- Nb2Te (#129): r2SCAN+rVV10 distance to the convex hull 3 meV atom⁻¹, atomisation energy per atom 5.70 eV per atom, density of states at the Fermi level 0.74 per eV per atom, bare linear specific-heat coefficient γb 5.22 mJ/(mol K²), density 8.03 g cm⁻³, ΔHf (incl. SOC) -0.344 eV per atom
- Sn2Ba (#164), temperature: melting, phases: both: ab initio molecular dynamics (r2SCAN, at a learned potential's melting point) latent heat of fusion (AIMD) 59.7 kJ/mol, relative volume change upon fusion 5.6 %, melt density from ab initio molecular dynamics at the calculated melting temperature 5.14 g cm⁻³, mean atomic D_liq at the calculated Tm (ab initio MD) 1.6 10⁻⁵ cm²/s, AIMD density of states at the Fermi level of the liquid at the calculated melting point 0.51 per eV and atom, AIMD crystal volume at the calculated melting temperature 38.19 Å³ per atom
- BiPtHf6 (#200): r2SCAN meta-GGA distance to the convex hull 91 meV atom⁻¹, atomisation energy per atom 6.08 eV per atom, density of states at the Fermi level 0.63 per eV per atom, bare linear specific-heat coefficient γb 11.92 mJ/(mol K²), density 14.7 g cm⁻³, ΔHf (incl. SOC) -0.305 eV per atom
- IrFe14Ge (#65): r2SCAN meta-GGA distance to the convex hull 27 meV atom⁻¹, atomisation energy per atom 4.82 eV per atom, density of states at the Fermi level 0.56 per eV per atom, bare linear specific-heat coefficient γb 21.3 mJ/(mol K²), density 8.95 g cm⁻³, ΔHf (incl. SOC) -0.049 eV per atom